Calculated properties

[DFT (r2SCAN)] LiAm(CN2)2 in P21/m: mean net atomic charge of Li from Bader analysis = 0.89 e, mean net atomic charge of Am from Bader analysis = 2.09 e, mean net atomic charge of C from Bader analysis = 1.73 e, mean net atomic charge of N from Bader analysis = -1.61 e
[DFT (r2SCAN)] Sr2AuO3 in Immm, no. 71: mean net atomic charge of Sr from Bader analysis = 1.58 e, mean net atomic charge of Au from Bader analysis = 0.61 e, mean net atomic charge of O from Bader analysis = -1.26 e
[r2SCAN+U] NiTe6O13 in R-3, no. 148: mean net atomic charge of Ni from Bader analysis = 1.42 e, mean net atomic charge of Te from Bader analysis = 2.43 e, mean net atomic charge of O from Bader analysis = -1.23 e
[DFT (r2SCAN)] Ba2Pt6GaGe in R-3m, no. 166: mean net atomic charge of Ba from Bader analysis = 1.38 e, mean net atomic charge of Pt from Bader analysis = -0.66 e, mean net atomic charge of Ga from Bader analysis = 0.68 e, mean net atomic charge of Ge from Bader analysis = 0.51 e